DFT results

Within DFT (r2SCAN), triclinic Sr(PF6)F in P-1 is found to have a zz component of the Sr electric-field-gradient tensor in its principal axis system of 8.20 ×10²¹ V/m², a η_Q(Sr) of 0.54, a Sr quadrupolar coupling constant C_Q (absolute value) of 60.5 MHz, a highest Sr NQR frequency of 9.84 MHz, a zz component of the P electric-field-gradient tensor in its principal axis system of -1.42 ×10²¹ V/m² and a η_Q(P) of 0.03.
trigonal Y3GeSe2 in P-3m1 was studied in DFT (r2SCAN), where its zz component of the Ge electric-field-gradient tensor in its principal axis system equals 2.48 ×10²¹ V/m², its η_Q(Ge) equals 0.00, its Ge quadrupolar coupling constant C_Q (absolute value) equals 11.8 MHz, its highest Ge NQR frequency equals 1.96 MHz, its zz component of the Se electric-field-gradient tensor in its principal axis system equals -1.48 ×10²¹ V/m² and its η_Q(Se) equals 0.00.
Within DFT (r2SCAN), cubic Zr4Rh12P in Im-3m is found to have a zz component of the Zr electric-field-gradient tensor in its principal axis system of 0.83 ×10²¹ V/m², a η_Q(Zr) of 0.00, a Zr quadrupolar coupling constant C_Q (absolute value) of 3.53 MHz, a highest Zr NQR frequency of 1.06 MHz and a zz component of the P electric-field-gradient tensor in its principal axis system of 0.00 ×10²¹ V/m².
triclinic Na2AgHgF8 in P-1 was studied in DFT (r2SCAN), where its zz component of the Na electric-field-gradient tensor in its principal axis system equals 0.33 ×10²¹ V/m², its η_Q(Na) equals 0.62, its Na quadrupolar coupling constant C_Q (absolute value) equals 0.833 MHz, its highest Na NQR frequency equals 0.442 MHz and its zz component of the Ag electric-field-gradient tensor in its principal axis system equals -19.4 ×10²¹ V/m².
Within DFT (r2SCAN), MgHfZr2 in P4/mmm is found to have a zz component of the Mg electric-field-gradient tensor in its principal axis system of -1.09 ×10²¹ V/m², a η_Q(Mg) of 0.00, a Mg quadrupolar coupling constant C_Q (absolute value) of 5.25 MHz, a highest Mg NQR frequency of 1.57 MHz, a zz component of the Hf electric-field-gradient tensor in its principal axis system of 1.65 ×10²¹ V/m² and a η_Q(Hf) of 0.00.
hexagonal Y3Mg3Rh2Pt in P-62m was studied in DFT (r2SCAN), where its zz component of the Rh electric-field-gradient tensor in its principal axis system equals 6.52 ×10²¹ V/m² and its η_Q(Rh) equals 0.00.
Within r2SCAN+U, ScZrMoO6 in P42nm is found to have a zz component of the Sc electric-field-gradient tensor in its principal axis system of 3.27 ×10²¹ V/m², a η_Q(Sc) of 0.77, a Sc quadrupolar coupling constant C_Q (absolute value) of 17.4 MHz, a highest Sc NQR frequency of 3.49 MHz, a zz component of the Zr electric-field-gradient tensor in its principal axis system of 9.15 ×10²¹ V/m² and a η_Q(Zr) of 0.46.
Within DFT (r2SCAN), orthorhombic LaYNiPt in Amm2 is found to have a zz component of the La electric-field-gradient tensor in its principal axis system of 3.67 ×10²¹ V/m², a η_Q(La) of 0.90, a La quadrupolar coupling constant C_Q (absolute value) of 18.3 MHz, a highest La NQR frequency of 3.58 MHz, a zz component of the Y electric-field-gradient tensor in its principal axis system of 4.14 ×10²¹ V/m² and a η_Q(Y) of 0.43.
orthorhombic NaAuSn in Pnma was studied in DFT (r2SCAN), where its zz component of the Na electric-field-gradient tensor in its principal axis system equals 0.47 ×10²¹ V/m², its η_Q(Na) equals 0.39, its Na quadrupolar coupling constant C_Q (absolute value) equals 1.18 MHz, its highest Na NQR frequency equals 0.605 MHz, its zz component of the Sn electric-field-gradient tensor in its principal axis system equals -9.60 ×10²¹ V/m² and its η_Q(Sn) equals 0.71.
tetragonal La9In2Sn in P4/mmm was studied in DFT (r2SCAN), where its zz component of the In electric-field-gradient tensor in its principal axis system equals -0.30 ×10²¹ V/m², its η_Q(In) equals 0.00, its In quadrupolar coupling constant C_Q (absolute value) equals 5.58 MHz and its highest In NQR frequency equals 0.929 MHz.
tetragonal ZrNi4B4 in P4_2/nmc was studied in DFT (r2SCAN), where its zz component of the Zr electric-field-gradient tensor in its principal axis system equals -4.59 ×10²¹ V/m², its η_Q(Zr) equals 0.00, its Zr quadrupolar coupling constant C_Q (absolute value) equals 19.5 MHz, its highest Zr NQR frequency equals 5.86 MHz, its zz component of the Ni electric-field-gradient tensor in its principal axis system equals 2.12 ×10²¹ V/m² and its η_Q(Ni) equals 0.19.
tetragonal Ti4RuAg in P4/mmm was studied in DFT (r2SCAN), where its zz component of the Ru electric-field-gradient tensor in its principal axis system equals 2.19 ×10²¹ V/m², its η_Q(Ru) equals 0.00, its Ru quadrupolar coupling constant C_Q (absolute value) equals 24.4 MHz, its highest Ru NQR frequency equals 7.32 MHz, its zz component of the Ag electric-field-gradient tensor in its principal axis system equals -5.94 ×10²¹ V/m² and its η_Q(Ag) equals 0.00.
Ba2CuUO6 in I4/m was studied in r2SCAN+U, where its zz component of the Ba electric-field-gradient tensor in its principal axis system equals -1.88 ×10²¹ V/m², its η_Q(Ba) equals 0.00, its Ba quadrupolar coupling constant C_Q (absolute value) equals 10.7 MHz, its highest Ba NQR frequency equals 5.37 MHz, its zz component of the Cu electric-field-gradient tensor in its principal axis system equals -16.5 ×10²¹ V/m² and its η_Q(Cu) equals 0.00.
Within r2SCAN+rVV10, tetragonal Cs2RuBr5Cl in I4mm is found to have a zz component of the Cs electric-field-gradient tensor in its principal axis system of -2.18 ×10²¹ V/m², a η_Q(Cs) of 0.39, a Cs quadrupolar coupling constant C_Q (absolute value) of 0.180 MHz, a highest Cs NQR frequency of 0.038 MHz, a zz component of the Ru electric-field-gradient tensor in its principal axis system of 19.6 ×10²¹ V/m² and a η_Q(Ru) of 0.00.
Within r2SCAN+rVV10, Na3Y2AcTe6 in C2/m is found to have a zz component of the Y electric-field-gradient tensor in its principal axis system of -0.25 ×10²¹ V/m², a η_Q(Y) of 0.48, a zz component of the Ac electric-field-gradient tensor in its principal axis system of 5.07 ×10²¹ V/m² and a η_Q(Ac) of 0.19.
Within DFT (r2SCAN), orthorhombic CsOH in Pnma is found to have a zz component of the Cs electric-field-gradient tensor in its principal axis system of 2.50 ×10²¹ V/m², a η_Q(Cs) of 0.56, a Cs quadrupolar coupling constant C_Q (absolute value) of 0.208 MHz, a highest Cs NQR frequency of 0.043 MHz, a zz component of the O electric-field-gradient tensor in its principal axis system of 12.4 ×10²¹ V/m² and a η_Q(O) of 0.04.
monoclinic ordered Sc3GeTe1.5S0.5 in C2/m was studied in DFT (r2SCAN), where its zz component of the Ge electric-field-gradient tensor in its principal axis system equals 0.50 ×10²¹ V/m², its η_Q(Ge) equals 0.53, its Ge quadrupolar coupling constant C_Q (absolute value) equals 2.38 MHz, its highest Ge NQR frequency equals 0.388 MHz, its zz component of the S electric-field-gradient tensor in its principal axis system equals 0.99 ×10²¹ V/m² and its η_Q(S) equals 0.19.
Within DFT (r2SCAN), tetragonal Sc5Rh4In in P4/mmm is found to have a zz component of the In electric-field-gradient tensor in its principal axis system of -5.52 ×10²¹ V/m², a η_Q(In) of 0.00, an In quadrupolar coupling constant C_Q (absolute value) of 103 MHz and a highest In NQR frequency of 17.2 MHz.
Within DFT (r2SCAN), hexagonal Zr6PdSb2 in P-62m is found to have a zz component of the Pd electric-field-gradient tensor in its principal axis system of 15.3 ×10²¹ V/m², a η_Q(Pd) of 0.00, a Pd quadrupolar coupling constant C_Q (absolute value) of 245 MHz, a highest Pd NQR frequency of 73.4 MHz, a zz component of the Sb electric-field-gradient tensor in its principal axis system of 1.99 ×10²¹ V/m² and a η_Q(Sb) of 0.00.
Within r2SCAN+rVV10, cubic InTa4Te8 in F-43m is found to have a zz component of the In electric-field-gradient tensor in its principal axis system of 0.00 ×10²¹ V/m², a zz component of the Ta electric-field-gradient tensor in its principal axis system of 0.97 ×10²¹ V/m², a η_Q(Ta) of 0.00, a Ta quadrupolar coupling constant C_Q (absolute value) of 74.0 MHz and a highest Ta NQR frequency of 15.9 MHz.
MgVPd6 in P4/mmm was studied in DFT (r2SCAN), where its zz component of the Mg electric-field-gradient tensor in its principal axis system equals 0.23 ×10²¹ V/m², its η_Q(Mg) equals 0.00, its Mg quadrupolar coupling constant C_Q (absolute value) equals 1.10 MHz, its highest Mg NQR frequency equals 0.330 MHz, its zz component of the V electric-field-gradient tensor in its principal axis system equals 1.17 ×10²¹ V/m² and its η_Q(V) equals 0.00.
Within DFT (r2SCAN), Cs2RbYF6 in Fm-3m is found to have a zz component of the Cs electric-field-gradient tensor in its principal axis system of 0.00 ×10²¹ V/m², a zz component of the Rb electric-field-gradient tensor in its principal axis system of 0.00 ×10²¹ V/m², a zz component of the Y electric-field-gradient tensor in its principal axis system of 0.00 ×10²¹ V/m², a zz component of the F electric-field-gradient tensor in its principal axis system of -0.49 ×10²¹ V/m² and a η_Q(F) of 0.00.
Within DFT (r2SCAN), orthorhombic YSc4Si4 in P2_12_12_1 is found to have a zz component of the Y electric-field-gradient tensor in its principal axis system of 4.32 ×10²¹ V/m² and a η_Q(Y) of 0.21.
Within r2SCAN+rVV10, Mg2Al2Te5 in P-3m1 is found to have a zz component of the Mg electric-field-gradient tensor in its principal axis system of 0.025 ×10²¹ V/m², a η_Q(Mg) of 0.00, a Mg quadrupolar coupling constant C_Q (absolute value) of 0.121 MHz, a highest Mg NQR frequency of 0.036 MHz, a zz component of the Al electric-field-gradient tensor in its principal axis system of -2.00 ×10²¹ V/m² and a η_Q(Al) of 0.00.
trigonal BaSrPbBr6 in P-31c was studied in r2SCAN+rVV10, where its zz component of the Ba electric-field-gradient tensor in its principal axis system equals 2.60 ×10²¹ V/m², its η_Q(Ba) equals 0.00, its Ba quadrupolar coupling constant C_Q (absolute value) equals 14.8 MHz, its highest Ba NQR frequency equals 7.42 MHz, its zz component of the Sr electric-field-gradient tensor in its principal axis system equals 0.80 ×10²¹ V/m² and its η_Q(Sr) equals 0.00.
Remeika phase Tb3Co4Sn13 was studied in DFT (r2SCAN), where its zz component of the Co electric-field-gradient tensor in its principal axis system equals 0.75 ×10²¹ V/m², its η_Q(Co) equals 0.00, its Co quadrupolar coupling constant C_Q (absolute value) equals 7.60 MHz and its highest Co NQR frequency equals 1.63 MHz.
NiPd3As2 in Ibam was studied in DFT (r2SCAN), where its zz component of the Ni electric-field-gradient tensor in its principal axis system equals -1.46 ×10²¹ V/m², its η_Q(Ni) equals 0.87, its Ni quadrupolar coupling constant C_Q (absolute value) equals 5.71 MHz, its highest Ni NQR frequency equals 3.19 MHz, its zz component of the As electric-field-gradient tensor in its principal axis system equals -7.49 ×10²¹ V/m² and its η_Q(As) equals 0.01.
monoclinic Na4Cd3(CO3)4(OH)2 in P2_1/c was studied in r2SCAN+rVV10, where its zz component of the H electric-field-gradient tensor in its principal axis system equals 3.35 ×10²¹ V/m², its η_Q(H) equals 0.05, its H quadrupolar coupling constant C_Q (absolute value) equals 0.231 MHz and its highest H NQR frequency equals 0.176 MHz.
Within DFT (r2SCAN), monoclinic Hf2Ga2Al in C2/m is found to have a zz component of the Al electric-field-gradient tensor in its principal axis system of 1.61 ×10²¹ V/m², a η_Q(Al) of 0.36, an Al quadrupolar coupling constant C_Q (absolute value) of 5.69 MHz and a highest Al NQR frequency of 1.67 MHz.
Within DFT (r2SCAN), monoclinic Ba2PdPtAu6 in C2/m is found to have a zz component of the Ba electric-field-gradient tensor in its principal axis system of 4.43 ×10²¹ V/m², a η_Q(Ba) of 0.94, a Ba quadrupolar coupling constant C_Q (absolute value) of 25.3 MHz, a highest Ba NQR frequency of 14.4 MHz, a zz component of the Pd electric-field-gradient tensor in its principal axis system of -9.50 ×10²¹ V/m² and a η_Q(Pd) of 0.42.
monoclinic Pd6Ag5Sn in P2/m was studied in DFT (r2SCAN), where its zz component of the Sn electric-field-gradient tensor in its principal axis system equals -5.41 ×10²¹ V/m² and its η_Q(Sn) equals 0.36.
TaNb12Al3 in Pmmm was studied in DFT (r2SCAN), where its zz component of the Ta electric-field-gradient tensor in its principal axis system equals 6.04 ×10²¹ V/m², its η_Q(Ta) equals 0.12, its Ta quadrupolar coupling constant C_Q (absolute value) equals 463 MHz and its highest Ta NQR frequency equals 99.1 MHz.